First-principles data

Within LDA, Sn2S3Se (C2/m) is found to have a calculated smallest direct gap of 0.729 eV. Within DD-PBE0, C7H8S (P21) is found to have a calculated smallest direct gap of 6.303 eV.